* Cu3NbO4 (space group P1): r²SCAN volume of the unit cell 211.5 Å³, number of atoms in the cell 16
* C₁₀H₄Cl₂N₄S₄ (space group No. 14): r2SCAN+D3(BJ) volume of the conventional unit cell (Z = 2) 666.4 Å³
* La6As2Se3S (space group C2): HSE conventional cell volume 673.4 Å³, number of formula units Z 2, volume per atom 28.06 Å³
* TiTaN₂ (space group No. 164): PET-OMat-S (machine-learned potential) cell volume V (4 atoms) 41.93 Å³
* C₁₀H₁₅N₃O₈ (space group No. 1): rVV10 conventional cell volume (36 atoms) 307.2 Å³, volume per atom 8.533 Å³
* rutile-type VF₂: GGA-PBEsol unit cell volume (Z = 2) 72.32 Å³
* AuBiCo₆In₄ (space group No. 156): r²SCAN volume of the conventional unit cell (Z = 1) 204.9 Å³
* MgNbB₄ (space group No. 71): r²SCAN unit-cell volume 111.1 Å³, number of formula units Z 2
* TaWRe₂P₄ (space group No. 38): AM05 unit cell volume 227.4 Å³, number of atoms in the cell 16, volume per atom 14.21 Å³
* cubic GeTe (space group No. 225): GGA-PBEsol unit cell volume 205.6 Å³, number of formula units Z 4
* Cs₄Zn₃F₁₀ (space group No. 64): r²SCAN unit cell volume 1242 Å³, number of formula units Z 4
* LaPt3Ge2 (space group P63/mmc): r²SCAN unit cell volume (Z = 2) 225.5 Å³
* Pb₂AuI₇ (space group No. 2): r²SCAN cell volume V 409.9 Å³, number of formula units Z 1
* Sn₂(SO₄)₃ (space group No. 2): r2SCAN+rVV10 volume of the unit cell (Z = 2) 449.5 Å³, volume per atom 13.22 Å³
* TlGaSe2 (space group I4/mcm): HSE06+D3 volume of the conventional unit cell (16 atoms) 396.6 Å³
* Zr₃S₂Se₂Te₂ (space group No. 156): rev-vdW-DF2 unit-cell volume (9 atoms) 232.3 Å³